First-principles data

Q: What does r²SCAN+rVV10 give for thallium yttrium neptunium selenide (Tl4Y3NpSe8) (No. 166)?
A: The energy above the convex hull is 2 meV/atom, the E_coh is 4.61 eV/atom, the density ρ is 7.00 g cm⁻³ and the spin-orbit-corrected formation energy per atom is -1.490 eV/atom.

Task: estimate the r2SCAN result for HfNb2Au6 intermetallic (No. 166).
Answer: formation energy from the elements -0.3 eV/atom